Simulation summary

Sr2FeO3Cl (P4/nmm, #129), temperature: 600 K by r2SCAN+U → third- to second-order force ratio F_3/F_2 in percent at classical thermal displacements 23, Γ_4ph as a percentage of Γ_total for heat-carrying phonons 19, Wigner coherence term as a percentage of total κ_L 22
wurtzite-stannite Cu2ZnGeS4 (Pmn21), at 300 K by DFT-r2SCAN → third- to second-order force ratio F_3/F_2 in percent at classical thermal displacements 21, Γ_4ph as a percentage of Γ_total for heat-carrying phonons 13, Wigner coherence term as a percentage of total κ_L 2
SrCaSeS (R3m, #160), temperature: 600 K by r2SCAN+rVV10 → third- to second-order force ratio F_3/F_2 in percent at classical thermal displacements 25, Γ_4ph as a percentage of Γ_total for heat-carrying phonons 14, Wigner coherence term as a percentage of total κ_L 3
InSe (Pnnm, #58), temperature: 300 K by r2SCAN+rVV10 → third- to second-order force ratio F_3/F_2 in percent at classical thermal displacements 20, Γ_4ph as a percentage of Γ_total for heat-carrying phonons 8, Wigner coherence term as a percentage of total κ_L 2
BaGeSi3O9 (P-6c2, #188), temperature: 300 K by DFT-r2SCAN → third- to second-order force ratio F_3/F_2 in percent at classical thermal displacements 13, Γ_4ph as a percentage of Γ_total for heat-carrying phonons 8, Wigner coherence term as a percentage of total κ_L 11
GaAlCr2O6 (R3), at 300 K by r2SCAN+U → third- to second-order force ratio F_3/F_2 in percent at classical thermal displacements 12, Γ_4ph as a percentage of Γ_total for heat-carrying phonons 3, Wigner coherence term as a percentage of total κ_L 1
KSbS2 (C2/c, #15), temperature: 300 K by r2SCAN+rVV10 → third- to second-order force ratio F_3/F_2 in percent at classical thermal displacements 22, Γ_4ph as a percentage of Γ_total for heat-carrying phonons 10, Wigner coherence term as a percentage of total κ_L 10
MgCdTe2 (Pmc21), at 300 K by r2SCAN+rVV10 → third- to second-order force ratio F_3/F_2 in percent at classical thermal displacements 24, Γ_4ph as a percentage of Γ_total for heat-carrying phonons 25, Wigner coherence term as a percentage of total κ_L 1
InSe3 (P1, #1), temperature: 300 K by r2SCAN+rVV10 → third- to second-order force ratio F_3/F_2 in percent at classical thermal displacements 20, Γ_4ph as a percentage of Γ_total for heat-carrying phonons 8, Wigner coherence term as a percentage of total κ_L 4
ZnInGaO4 (Cmcm), at 300 K by DFT-r2SCAN → third- to second-order force ratio F_3/F_2 in percent at classical thermal displacements 17, Γ_4ph as a percentage of Γ_total for heat-carrying phonons 8, Wigner coherence term as a percentage of total κ_L 2
ZrNb(PO4)3 (R3c, #161), temperature: 300 K by DFT-r2SCAN → third- to second-order force ratio F_3/F_2 in percent at classical thermal displacements 13
ZnMn2O6 (P-31m, #162), temperature: 300 K by r2SCAN+U → third- to second-order force ratio F_3/F_2 in percent at classical thermal displacements 16, Γ_4ph as a percentage of Γ_total for heat-carrying phonons 7, Wigner coherence term as a percentage of total κ_L 5